DFT results

formula; space group; case; measured; theory; remark; workfunction [eV]
NbIrGe; Pnma; (0 0 1) facet; -; r2SCAN meta-GGA; -; 4.5
YB6; Pm-3m; (1 1 1) facet; YB6 (Pm-3m): work function 2.22 eV (thermionic emission); DFT (PBE); -; 4.2
LaAuSb2; P4/nmm; (111) surface; -; r2SCAN+rVV10; -; 4.1
LaNi2Ge2; I4/mmm; (1 0 3) facet, spin-unpolarized; -; r2SCAN+rVV10; -; 3.9
NiCu5; C2/m; (100) surface, 6.1 Å film; -; DFT-LDA; -; 5.2
NiSe; -; ultrathin sheet, biaxially strained in plane by +1%; -; r2SCAN meta-GGA; -; 4.8
B27 TiSi; -; (1 0 0) facet, 13.1 Å thick film; -; DFT-LDA; -; 3.2
FeNbSe4; Cm; ultrathin sheet, layer count 2; -; PBE+D3(BJ); doubtful; 4.7